Simulation summary

As1 In3 Te3 (No. 8) by r²SCAN+rVV10 -> energy above the ground-state hull 9 meV/atom, cohesion energy 3.04 eV atom⁻¹, mass density 5.68 g cm⁻³, formation enthalpy with spin-orbit coupling -0.392 eV atom⁻¹